DFT results

We ran DFT (r2SCAN) on Fe2NiRh in Cmmm and found that its electric field gradient Vzz at Fe is -2.54 ×10²¹ V/m², its ηQ(Fe) is 0.67, its electric field gradient Vzz at Ni is 4.46 ×10²¹ V/m², its ηQ(Ni) is 0.71, its magnitude of the Ni quadrupole coupling constant is 17.5 MHz and its highest pure quadrupole resonance frequency of nickel is 9.45 MHz.